| crystal | symmetry | functional | result |
|---|---|---|---|
| ScCu₂Co | P4/mmm, No. 123 | DFT-PBEsol | cell volume (Z = 1) 51.30 Å³ |
| InGaTe2 | I4/mcm | PET-MAD-S 1.6 (machine-learned potential) | volume of the conventional unit cell 493.2 Å³; number of formula units Z 4; volume per atom 30.83 Å³ |
| ZrPtSi | Pnma, No. 62 | DFT (LDA) | cell volume V (12 atoms) 189.1 Å³; volume per atom 15.76 Å³ |
| Sr₂SnTiO₆ | P4/mmm, No. 123 | DFT-r2SCAN | volume of the conventional unit cell 127.4 Å³; number of atoms in the cell 10 |
| LaScNiCu | Amm2, No. 38 | DFT-r2SCAN | cell volume V 164.0 Å³; number of atoms in the cell 8 |
| monoclinic WO3 | P21/c | DFT-PBE | unit-cell volume 457.3 Å³; number of atoms in the cell 32; volume per atom 14.29 Å³ |
| TiNb₂Mo₄ | R3m, No. 160 | DFT-PBEsol | volume of the conventional unit cell (hexagonal axes) 345.4 Å³; number of formula units Z 3; volume per atom 16.45 Å³ |
| bcc Fe | Im-3m, No. 229 | DFT-PBE | conventional cell volume 22.67 Å³; number of atoms in the cell 2 |
| Fe₄Ni₄Rh₅ | I4/m, No. 87 | DFT-r2SCAN | unit cell volume 325.8 Å³; number of formula units Z 2 |
| Sc₅TiIn₆ | Immm, No. 71 | MACE-MPA-0 (machine-learned potential) | cell volume V (Z = 2) 529.9 Å³ |
| Au₂CdSiS₄ | I-42m, No. 121 | DFT-r2SCAN | unit cell volume 352.4 Å³; number of atoms in the cell 16; volume per atom 22.02 Å³ |
| NbWCN | P3m1 | MACE-MPA-0 (machine-learned potential) | volume of the conventional unit cell 42.44 Å³; number of atoms in the cell 4; volume per atom 10.61 Å³ |
| Mo₂NiP | C2/m, No. 12 | DFT-r2SCAN | volume of the conventional unit cell (32 atoms) 417.0 Å³ |
| rutile NbO2 | P42/mnm | DFT-PBE | conventional cell volume (Z = 2) 73.63 Å³ |
| La₃In₂Ga | P-3m1, No. 164 | PET-OMAD-S (machine-learned potential) | unit cell volume (Z = 1) 167.5 Å³ |
| CuPt-ordered In₂AsSb | - | PET-MAD-S 1.6 (machine-learned potential) | conventional cell volume (hexagonal axes) 379.0 Å³; number of atoms in the cell 12 |
| Ta₅NbO₁₅ | P1, No. 1 | DFT-r2SCAN | unit cell volume (21 atoms) 268.6 Å³ |
| CaPtP | I4₁md, No. 109 | DFT-PBEsol | volume of the unit cell (Z = 4) 229.7 Å³; volume per atom 19.14 Å³ |
| V₃SnGe₅ | C2, No. 5 | MACE-MPA-0 (machine-learned potential) | unit cell volume (18 atoms) 277.9 Å³ |
| CdPb4Te5 | I4/mmm | MACE-MPA-0 (machine-learned potential) | unit cell volume 683.5 Å³; number of formula units Z 2 |
| Ir₂NiRu₅Cu₄ | Cm, No. 8 | DFT-HSE06 | volume of the unit cell (24 atoms) 310.6 Å³; volume per atom 12.94 Å³ |
| CsY₂TlTe₄ | P-6m2, No. 187 | DFT-HSE06 | cell volume (8 atoms) 297.0 Å³; volume per atom 37.13 Å³ |
| Ag₂BrI | P4/mmm, No. 123 | DFT (LDA) | volume of the conventional unit cell 95.47 Å³; number of formula units Z 1 |
| K₄LiCuAs₂ | C2/m, No. 12 | DFT-r2SCAN | conventional cell volume (Z = 2) 461.4 Å³ |